Calculated properties

compound	symmetry	theory	result
CuAu-I-type Ga₂SbAs	-	r²SCAN	cell volume 103.0 Å³; number of formula units Z 1
ZrNbC	No. 156	DFT-LDA	cell volume V (3 atoms) 44.30 Å³
CsPCl₆	No. 166	r2SCAN+rVV10	cell volume (hexagonal axes) 670.6 Å³; number of formula units Z 3; volume per atom 27.94 Å³
Zn₅S₂SeTe₂	No. 160	r²SCAN	unit-cell volume (hexagonal axes) 710.7 Å³; number of formula units Z 3; volume per atom 23.69 Å³
In₆TeSe₂S₃	No. 156	r2SCAN+D3(BJ)	unit-cell volume 347.0 Å³; number of formula units Z 1; volume per atom 28.91 Å³
SnAlV₂Ta₂	No. 12	r2SCAN+D3(BJ)	unit cell volume 193.2 Å³; number of atoms in the cell 12
AlFe₆AsN₂	No. 121	GGA-PBE	unit cell volume 209.1 Å³; number of atoms in the cell 20
Al₃CuNi	No. 156	GGA-PBE	cell volume V 71.94 Å³; number of atoms in the cell 5